Cs$_{4}$PtP$_{2}$ (No. 166)
functional: r2SCAN+rVV10
volume of the conventional unit cell (hexagonal axes): 861.8 Å³
number of formula units Z: 3
volume per atom: 41.04 Å³

fluorite-type magnesium difluoride
functional: PBEsol
unit cell volume: 120.4 Å³
number of formula units Z: 4
volume per atom: 10.03 Å³